| Crystal | Space group | Functional | Result |
|---|---|---|---|
| ZnGeAs2 | R3m | r²SCAN | unit cell volume (hexagonal axes) 273.1 Å³; number of atoms in the cell 12; volume per atom 22.76 Å³ |
| Sn3Ge8C | Pm | LDA | volume of the unit cell 272.3 Å³; number of atoms in the cell 12; volume per atom 22.69 Å³ |